Computed values

HSE12 gives a (101)-oriented surface of Ag$_{3}$Cu$_{2}$ (#129) (8.4 Å film) (remark: doubtful: it includes the strain energy of another functional's geometry) a surface energy of 1.03 J/m2. r²SCAN predicts that a (0001)-oriented surface of CsCu$_{3}$O$_{2}$ (#164) has a surface energy of 0.29 J/m2.